DFT results

Calculations on Sc4Ge3Se [No. 63] with r²SCAN yield a unit cell volume of 620.8 Å³ and a number of atoms in the cell of 32.